First-principles data

formula; space group; system; functional; result
AgK2Cs3Sb2; R-3m, rhombohedral; -; HSE; softest optical mode frequency at q = 0 (negative if unstable) 32.98 cm-1
Hg8S6TeSe; Pm, monoclinic; -; Stillinger-Weber (force field); softest optical mode frequency at q = 0 (negative if unstable) 48.12 cm-1
Ga3InNP2As; Pmm2, orthorhombic; +1.5% biaxial strain in the (001) plane; GGA-PBEsol; softest optical mode frequency at q = 0 (negative if unstable) 74.43 cm-1
Mg2SbN; R-3m, rhombohedral; -; GGA-PBEsol; softest optical mode frequency at q = 0 (negative if unstable) 52.39 cm-1
HgCd2MgS4; Pm, monoclinic; -2.4% uniaxial strain along [001]; r²SCAN; "softest optical mode frequency at q = 0 (negative if unstable) 29.48 cm-1; average high-frequency dielectric constant 5.497; long-wavelength index of refraction (isotropic average) 2.345"
B4N3P; P3m1, trigonal; -; PET-OMat-S (machine-learned potential); softest optical mode frequency at q = 0 (negative if unstable) 215.2 cm-1
Hg4S2SeTe; Cm; -; MACE-MPA-0 (machine-learned potential); softest optical mode frequency at q = 0 (negative if unstable) 19.22 cm-1
Bi4P2Se3; P-3m1, trigonal; -; r2SCAN+D3(BJ); softest optical mode frequency at q = 0 (negative if unstable) 20.94 cm-1
C20H10N4S2; P-1, triclinic; -; rVV10; softest optical mode frequency at q = 0 (negative if unstable) 26.33 cm-1
Zr2TiS2Se4; C2/m, monoclinic; -; r2SCAN+D3(BJ); softest optical mode frequency at q = 0 (negative if unstable) 44.86 cm-1
Li2NaF3; Immm, orthorhombic; -; HSE; softest optical mode frequency at q = 0 (negative if unstable) 21.19 cm-1
AlNb4C2As; P-6m2, hexagonal; -; SevenNet-0 (machine-learned potential); softest optical mode frequency at q = 0 (negative if unstable) 62.55 cm-1